When HfLuRu₂ in Fm3̄m, #225 is calculated with r2SCAN, the compression modulus is 175 GPa.
We ran r2SCAN+rVV10 on SnO/MoTe₂ bilayer and found that its binding energy per unit area is 13.1 meV/Å^2, its vertical distance between the layers is 3.94 angstrom and its interfacial dipole shift is -0.0430 eV.